First-principles data

[LDA] Zr2HfCN2 [I4/mmm]: heat of formation = -1.8 eV per atom
[r²SCAN+rVV10] SrCuSF [No. 129]: heat of formation = -2.3 eV per atom
[r²SCAN+rVV10] Ac2MgSb4 [No. 6]: heat of formation = -1.0 eV per atom
[r2SCAN] BaBe(BF4)F3 [No. 4]: heat of formation = -3.6 eV per atom